| crystal | symmetry | case | theory | remark | result |
|---|---|---|---|---|---|
| In(001) (I4/mmm)/Pd₂Si(0001) (P6̄2m) junction, lattice match 4 | - | - | r2SCAN+rVV10 | - | work per unit area to separate the interface into two free surfaces 2.12 J/m^2; shortest interatomic distance across the interface 2.63 Å; contact potential difference (CPD) -0.581 eV |
| amorphous (ZrO₂)₀.₇₈₂(Y₂O₃)₀.₁₁₇(HfO₂)₀.₁₀₁ | - | - | r2SCAN+rVV10 | a learned potential made the glass | electronic dielectric constant ε_el 4.52; static dielectric constant 23.5 |
| Co₂Fe₂Y | I4/mmm, no. 139 | - | r2SCAN meta-GGA | - | interband ε_2 at 3 eV 15; interband ε_2 at 5 eV 5.7 |
| Ba₄AsP₂ | I4̄2d, no. 122 | - | r2SCAN+rVV10 | - | Drude plasma energy ħΩ_p 1.26 eV; root-mean-square Fermi velocity 1.42 ×10⁵ m/s; product of resistivity and mean free path 52.6 ×10⁻¹⁶ Ω m²; lowest plasma frequency ω_p 1.25 eV; maximum plasma energy ħω_p 1.26 eV; resistivity × MFP along the best axis 51.7 ×10⁻¹⁶ Ω m² |
| BaO(100) (Fm3̄m)/SrP(101̄0) (P6̄2m) junction | - | - | r2SCAN+rVV10 | - | work per unit area to separate the interface into two free surfaces 0.755 J/m^2; shortest interatomic distance across the interface 2.54 Å; interface dipole (ID) -1.38 eV |
| MgHfIr2 | P4/mmm | - | r2SCAN+SOC | doubtful: it includes the strain energy of another functional's geometry | heat of formation -0.87 eV per atom |
| PtPdLaCa | Amm2, no. 38 | - | r2SCAN meta-GGA | - | first-neighbor distance r(Pd–Pt) 2.87 Å; first-neighbor distance r(La–Pt) 2.99 Å; first-neighbor distance r(Ca–Pd) 3.04 Å |
| Zn₂STe | R3m, no. 160 | - | HSE06 hybrid DFT | - | lowest ω_opt(Γ) (< 0 if imaginary) 37.65 cm-1 |
| Ca₂Ge(001) (Pnma)/CdP₂(100) (Pna2₁) junction | - | - | r2SCAN+rVV10 | - | work per unit area to separate the interface into two free surfaces 1.12 J/m^2; shortest interatomic distance across the interface 2.46 Å; interface dipole (ID) -1.24 eV |
| β-Mg₂P₂O₇ | C2/m, no. 12 | oxygen self-interstitial | DD-RSH-CAM | - | double donor level (2+/+) above E_v 1.91 eV; double donor level (2+/+) below E_c 8.21 eV; donor level (+/0) above E_v 2.73 eV; donor level (+/0) below E_c 7.38 eV; transition level (0/2-) above E_v 4.64 eV; transition level (0/2-) below E_c 5.48 eV |
| Ti₄Sc₂C₃ | C2/m, no. 12 | - | PBEsol+DMFT | - | largest paramagnetic-state d-shell local moment at long times 0.097 μB; max. d-shell μ_inst 1.556 μB; effective mass enhancement 1.105 |
| PuNpSc₂O₈ | Cmmm, no. 65 | - | r2SCAN meta-GGA | - | atomic volume 13.3 Å³/atom |
| NaClF₅ | Cmcm, no. 63 | - | r2SCAN meta-GGA | - | number of 3p electrons per chlorine atom in filled states 3.0; centre of gravity of the occupied Cl 3p states with respect to the Fermi energy -7.50 eV; number of 2p electrons per fluorine atom in filled states 5.4; centre of gravity of the occupied F 2p states with respect to the Fermi energy -3.89 eV |
| NiCaAsH₂ | P6₃/mmc, no. 194 | - | r2SCAN meta-GGA | - | (ρλ)_max (worst transport axis) 19.4 ×10⁻¹⁶ Ω m² |
| Fe6Ga | R-3m | - | r2SCAN+rVV10 | - | shear modulus of elasticity 75 GPa; Young's modulus 196 GPa |
| SnHgCuAgTe₄ | I4̄, no. 82 | - | r2SCAN+rVV10+SOC | - | atomic volume 31.4 Å³/atom |
| KLaO₂(0001) (R3̄m)/MgF₂(100) (P4₂/mnm) interface, lattice match 3 | - | - | r2SCAN+rVV10 with HSE06 band edges | - | ΔE_v (KLaO₂ relative to MgF₂) 8.39 eV; ΔE_c (KLaO₂ relative to MgF₂) 3.89 eV |
| Sn₂InAg | P4/mmm, no. 123 | - | GGA-PBEsol | without LO-TO splitting | ω_max(Γ) 112 cm-1 |
| LiScP2O7 | P21 | - | r2SCAN meta-GGA | - | average Li Bader charge 0.92 e; average Sc Bader charge 2.21 e; average P Bader charge 3.89 e; average O Bader charge -1.56 e |
| Pt3GaO8 | R-3m | - | r2SCAN+rVV10 | - | shear modulus of elasticity 43.3 GPa; Young's modulus 111 GPa; ν 0.29; calculated density 9.37 g cm⁻³; bulk modulus under hydrostatic loading 53.2 GPa; universal anisotropy index (5G_V/G_R + K_V/K_R − 6) 7.8 |
| W₃Nb₂V | P4/mmm, no. 123 | - | PBEsol+SOC | - | density of states within about 0.2 eV of the Fermi energy 0.706 states/eV per atom |
| TaNbB3 | Cmcm | - | r2SCAN meta-GGA | - | electronic density of states at the Fermi level N(E_F) 0.26 per eV per atom |
| AuPdRh₂Ba₆ | R3, no. 146 | - | r2SCAN meta-GGA | - | total DOS at the Fermi energy calculated with SOC 0.67 per eV per atom |
| Cu₂IrMg₃ | P3̄m1, no. 164 | - | r2SCAN meta-GGA | - | atomic volume 14.9 Å³/atom |
| Mg₄TeSe₂S | P4̄m2, no. 115 | tellurium-site vacancy | DD-RSH-CAM | further charges may be stable | transition level (2+/0) above E_v 1.83 eV; transition level (2+/0) below E_c 1.81 eV; acceptor level (0/-) above E_v 2.95 eV; acceptor level (0/-) below E_c 0.69 eV; double acceptor level (-/2-) above E_v 3.62 eV; double acceptor level (-/2-) below E_c 0.01 eV |
| CuCaN | P4₂/mmc, no. 131 | calcium self-interstitial | HSE06 hybrid DFT | further charges may be stable | double donor level (2+/+) above E_v 1.33 eV; double donor level (2+/+) below E_c 0.06 eV; donor level (+/0) above E_v 1.37 eV; donor level (+/0) below E_c 0.01 eV |
| stibioclaudetite (SbAsO3) | P21/c | interstitial As | r2SCAN+rVV10 with HSE06 band edges | further charges may be stable | zero-phonon energy for electron capture at a centre of charge +3 2.36 eV; relaxation energy for electron capture in charge state +3 1.07 eV; mean energy of the phonons coupled to electron capture by a center of charge +3 22 meV; classical nonradiative multiphonon (NMP) barrier for electron capture in charge state +3 0.39 eV; PL peak position for radiative electron capture by the +3 charge state 1.29 eV; emission linewidth at room temperature for electron capture by the +3 charge state 0.57 eV |
| ZnIn2GeO6 | R3 | -2.4% uniaxial strain along [0001], other dimensions held | GW (G₀W₀@r2SCAN) | - | calculated energy band gap 3.46 eV |
| Ba₄SiGe₃ | Cm, no. 8 | uniaxially strained by +0.8% along [010] | HSE06 hybrid DFT | - | atomic volume 32.9 Å³/atom |
| BaY2Te4 | Pnma | - | r2SCAN+rVV10 | - | E above hull 0.0 meV/atom; cohesion energy 4.84 eV per atom; calculated density 5.54 g cm⁻³; energy of formation including the spin-orbit interaction -1.841 eV per atom |
| ZnRbBP₂O₈ | P1̄, no. 2 | temp. 300 K | r2SCAN meta-GGA | - | grain-interior phonon thermal conductivity parallel to a at 100 nm grain size 1.6 W m-1 K-1; intragranular κ_lat along the b axis (grain size 100 nm) 0.94 W m-1 K-1; lattice thermal conductivity along the c axis within a single 100 nm grain 1.2 W m-1 K-1 |
| CuMn₇O₈ | P4/mmm, no. 123 | - | MACE-MPA-0 (machine-learned potential) | not the ground state; without LO-TO splitting | ω_max(Γ) 360 cm-1 |